First-principles data

When TiRbPo2 [C2/c, monoclinic] is calculated with r2SCAN+rVV10, the quadrupole coupling size (Ti) is 19.1 MHz, the highest NQR line (Ti) is 4.08 MHz, the field gradient Vzz (Po) is 12.4 ×10²¹ V/m² and the field gradient's asymmetry (Po) is 0.36. We ran DFT-PBEsol on Ni2ScSi3 [I4/mmm, tetragonal] and found that its volume is 13.9 Å³ per atom. When CrIn2F6 [P-1, triclinic] is calculated with r2SCAN+U, the rms displacement at 298 K (In, a) is 0.107 Å, the rms displacement at 298 K (In, b) is 0.111 Å, the rms displacement at 298 K (In, c) is 0.112 Å, the rms displacement at 298 K (Cr, a) is 0.110 Å, the rms displacement at 298 K (Cr, b) is 0.112 Å and the rms displacement at 298 K (Cr, c) is 0.093 Å. When Cr2Ti2CN3 [Cmm2, orthorhombic] ([001] axis strained uniaxially by +1%) is calculated with DFT-PBEsol, the volume is 9.0 Å³ per atom. When IrTi2N [R-3m, rhombohedral] is calculated with WC, the density of states within about 0.2 eV of the Fermi level is 0.719 states/eV per atom and the mean Fermi velocity is 3.692 10⁵ m/s. We ran GW (G0W0@r2SCAN) on CaO2 [C2/c, monoclinic] and found that its computed least direct gap is 6.60 eV, its quasiparticle weight at valence top is 0.78 and its quasiparticle weight at conduction bottom is 0.81. We ran DFT (r2SCAN) on Cs2Rb2V2O7 [C2/m] and found that its electron mass (along b) is 3.9 m_e, its electron mass (at 8° from the normal to the bc plane) is 4.5 m_e and its electron mass (at 8° from c) is 8.5 m_e. We ran DFT (r2SCAN) on Cu3NaSSe [P3m1, trigonal] and found that its hole mass (harmonic mean over directions) is 0.587 m_e. When CoCu4Ge2S7 [C2, monoclinic] (at T = 300 K) is calculated with DFT (r2SCAN), the lattice thermal conductivity within one 100 nm grain (a) is 3.0 W/(m K), the lattice thermal conductivity within one 100 nm grain (b) is 3.2 W/(m K) and the lattice thermal conductivity within one 100 nm grain (c) is 3.1 W/(m K). When Ag2TaBr8 [P2/m] is calculated with r2SCAN+rVV10, the field gradient Vzz (Ag) is 1.92 ×10²¹ V/m², the field gradient's asymmetry (Ag) is 0.30, the field gradient Vzz (Ta) is 19.3 ×10²¹ V/m², the field gradient's asymmetry (Ta) is 0.09, the quadrupole coupling size (Ta) is 1478 MHz and the highest NQR line (Ta) is 316 MHz. We ran DFT (r2SCAN) on the (20-21) SnAlTi6 surface [P-6m2, hexagonal] and found that its surface energy is 1.90 J/m². When InSiTe3 [P-31m, trigonal] is calculated with r2SCAN+SOC (remark: The undoped crystal's own electrons and holes change the coefficient by 10 μV/K or more up to 10¹⁸ per cm³ at 600 K and up to 10¹⁹ at 900 K, and the second set's often at heavier doping and lower temperature too. Those values, of which some even have their sign reversed, hang on the gap, and on giving electrons and holes the same relaxation time. r2SCAN usually makes a gap too narrow. HSE06 gives these bands a gap of 0.81 eV), the undoped conductivity over relaxation time (a, 300 K) is 4.4e-05 ×10¹⁸ per Ω m s, the undoped conductivity over relaxation time (a, 600 K) is 0.029 ×10¹⁸ per Ω m s, the undoped conductivity over relaxation time (a, 900 K) is 0.36 ×10¹⁸ per Ω m s, the undoped conductivity over relaxation time (c, 300 K) is 2.6e-05 ×10¹⁸ per Ω m s, the undoped conductivity over relaxation time (c, 600 K) is 0.022 ×10¹⁸ per Ω m s and the undoped conductivity over relaxation time (c, 900 K) is 0.32 ×10¹⁸ per Ω m s. We ran r2SCAN with HSE06 band edges on V(Zn) in ZnBa2N2 [I4/mmm, tetragonal] (defect formation energy minimized over growth conditions) and found that its formation energy with Fermi level at valence band top (charge +4) is -1.30 eV, its formation energy with Fermi level at valence band top (charge +3) is -1.32 eV, its formation energy with Fermi level at valence band top (charge +2) is -0.94 eV and its formation energy with Fermi level at valence band top (charge 0) is 1.34 eV. When IrCoYGe2 [I-4m2, tetragonal] is calculated with DFT (r2SCAN), the lowest optical phonon at the zone centre (negative if imaginary) is 118.8 cm⁻¹. When Ni4MoP [Pnma, orthorhombic] is calculated with DFT (r2SCAN), the net moment is 0.16 μB per atom. We ran r2SCAN+rVV10 with HSE06 band edges on Tl vacancy in Tl3Cu3Ta2S8 [C2] (site 2a at 0 0 0) and found that its transition level above valence band (0/-1) is 0.07 eV and its transition level below conduction band (0/-1) is 2.55 eV.